Calculated properties

NbW$_6$Al intermetallic (C2/m) was studied in r2SCAN meta-GGA, where its unit cell volume (16 atoms) equals 255.6 Å³ and its volume per atom equals 15.98 Å³. WFe (Cmmm) was studied in r2SCAN meta-GGA, where its cell volume (Z = 2) equals 55.44 Å³. Mn$_4$Ni$_9$Cd$_8$ intermetallic (P4/m) was studied in r2SCAN meta-GGA, where its unit cell volume equals 340.6 Å³ and its number of formula units Z equals 1. Within PET-OMat-S (machine-learned potential), nickel indium antimonide (Ni$_3$In$_2$Sb$_2$) (C2/m) is found to have a unit cell volume of 255.2 Å³ and a number of formula units Z of 2. Within r2SCAN meta-GGA, YAgOS (R-3m) is found to have a unit cell volume (hexagonal axes) of 417.4 Å³ and a number of atoms in the cell of 24. yttrium aluminum boride (YAl$_2$B$_{28}$) (P1) was studied in r2SCAN meta-GGA, where its cell volume equals 495.4 Å³ and its number of formula units Z equals 2. hafnium zirconium vanadium nitride (Hf$_3$ZrV$_2$N$_6$) (P-6m2) was studied in r2SCAN meta-GGA, where its unit cell volume equals 128.3 Å³, its number of formula units Z equals 1 and its volume per atom equals 10.69 Å³. Within BEEF-vdW, iron oxybromide (FeOBr) (P2/c) is found to have a unit cell volume of 116.3 Å³ and a number of formula units Z of 2. GeSi$_2$Te$_5$ (P-1) was studied in r²SCAN+rVV10, where its conventional cell volume equals 541.0 Å³, its number of atoms in the cell equals 16 and its volume per atom equals 33.81 Å³. Within r²SCAN+rVV10, lithium calcium iridium arsenide (Li$_6$Ca$_2$Ir$_6$As$_7$) (P-6) is found to have a unit cell volume of 330.1 Å³ and a number of atoms in the cell of 21. NiBO$_3$ (R-3) was studied in r²SCAN+U, where its unit-cell volume (hexagonal axes) equals 250.5 Å³ and its number of atoms in the cell equals 30. silver copper aluminum telluride (AgCuAl$_2$Te$_4$) (I-42m) was studied in MACE-MPA-0 (machine-learned potential), where its unit cell volume equals 478.1 Å³, its number of atoms in the cell equals 16 and its volume per atom equals 29.88 Å³. Within r²SCAN+rVV10+SOC, SrPd$_5$ intermetallic (P6/mmm) is found to have a unit cell volume (Z = 1) of 109.6 Å³. Within r²SCAN+rVV10, iron chloride (Fe$_3$Cl$_8$) (P-3m1) is found to have a volume of the unit cell of 240.4 Å³ and a number of atoms in the cell of 11. barium gold silver germanide (BaAuAgGe$_2$) (I-4m2) was studied in r2SCAN meta-GGA, where its volume of the conventional unit cell equals 228.3 Å³, its number of formula units Z equals 2 and its volume per atom equals 22.83 Å³. GeMoN2S (P3m1) was studied in r²SCAN+rVV10, where its unit cell volume (Z = 1) equals 66.40 Å³.